When tetragonal NaTlCl4 in P4/nbm, #125 is calculated with r2SCAN, the magnetic moment per atom is 0.00 μB per atom.